DFT results

Cu2MgSiSe2S2 (C2) was studied in DFT-r2SCAN, where its max. EO coefficient r_ij equals 1.09 pm/V, its max. electro-optic FOM (n³r) equals 19.1 pm/V and its max. EO figure of merit n³r/ε_r (ε_r parallel to the field) equals 2.18 pm/V.